Calculated properties

With derived from AMSET without the carriers' screening of phonons (r²SCAN's bands fitted to HSE06's, with spin-orbit coupling), and from the phonons' Boltzmann equation (r²SCAN), we obtain for B1 Bi1 O3 [P2_1/c, monoclinic] a peak figure of merit with holes at 600 K for the lattice scaled from 300 K of 0.078.